DFT results

| formula | symmetry | theory | result |
|---|---|---|---|
| Ba3Ag4Sn4 | Immm | DFT-r2SCAN | unit-cell volume 661.8 Å³; number of atoms in the cell 22; volume per atom 30.08 Å³ |
| Rh2IrPt | Pmmm | DFT-r2SCAN | unit-cell volume 56.84 Å³; number of formula units Z 1 |